Sc11In9Ga4 (Cmmm) | r2SCAN | g(EF): 0.40 per eV per atom
Fe2NiRh (Cmmm) | r2SCAN | ε2^inter(0.5 eV): 25 | ε2^inter(0.75 eV): 21 | ε2^inter(1 eV): 31 | ε2^inter(1.25 eV): 28 | ε2^inter(1.5 eV): 28 | ε2^inter(2 eV): 27
Sr2Ni3Si2 (Pmma) | r2SCAN | bulk modulus: 76 GPa
Ag4Si (I-42m) | HSE06 | lowest ω_opt(Γ) (< 0 if imaginary): 45.82 1/cm